strontiofluorite (SrF2); PBEsol; min. optical phonon freq. at Γ (imag. as negative) 216.5 cm-1; mean coefficient of linear thermal expansion at T = 300 K 17.89 ppm/K; mode-averaged Grüneisen parameter at T = 300 K 1.683; CP(T = 300 K) 69.81 J/(mol K); standard entropy at 298.15 K 82.05 J/(mol K) [experiment: linear thermal expansion coefficient = 18.04 10⁻⁶/K (CaF2 structure, 298 K, X-ray camera), Grüneisen parameter = 1.62 (fluorite, thermal expansion data), heat capacity = 69.9 J/(mol K) (polycrystal, cast), standard entropy = 82.1 J/(mol K) (298 K)]
Ca3Sr [Pm-3m, #221]; PBEsol; mean coefficient of linear thermal expansion at T = 300 K 20.86 ppm/K; mode-averaged Grüneisen parameter at T = 300 K 1.032; CP(T = 300 K) 103.04 J/(mol K); standard entropy at 298.15 K 181.44 J/(mol K)